Crystal, Space group, Case, Method, Remark, Result
Al1 O9 V3, "C2/c, No. 15", "vanadium vacancy, 8f position, fractional coordinates 0.12, 0.1, 0.18, synthesis conditions most favouring the defect", r²SCAN with HSE06 band edges, further charges may be stable, "defect formation energy ΔH_D,q (q = -4, E_F = E_V) 18.79 eV"
As4 Mg5 Rb2, "Cmcm, No. 63", "Ge dopant on an As site, 8f position, fractional coordinates 0, 0.27, 0.1, synthesis conditions most favouring the defect", r²SCAN+rVV10 with HSE06 band edges, -, "defect formation energy ΔH_D,q (q = +1, E_F = E_V) 0.82 eV; defect formation energy ΔH_D,q (q = 0, E_F = E_V) 1.13 eV; defect formation energy ΔH_D,q (q = -1, E_F = E_V) 1.97 eV"
As1 Ge2 Hg2 P3, "C2, No. 5", "O dopant on a P site, 4c site (0.25, 0.24, 0.28), most favorable growth conditions for this defect", r²SCAN with HSE06 band edges, -, "defect formation energy ΔH_D,q (q = +1, E_F = E_V) 1.39 eV; defect formation energy ΔH_D,q (q = 0, E_F = E_V) 1.88 eV; defect formation energy ΔH_D,q (q = -1, E_F = E_V) 3.12 eV"
NaSn2(PO4)3, R-3c, "Sn on Na's site, in the growth that favours it most", r²SCAN with HSE06 band edges, further charges may be stable, "defect formation energy ΔH_D,q (q = +3, E_F = E_V) -3.71 eV; defect formation energy ΔH_D,q (q = +2, E_F = E_V) -3.12 eV; defect formation energy ΔH_D,q (q = +1, E_F = E_V) -2.39 eV"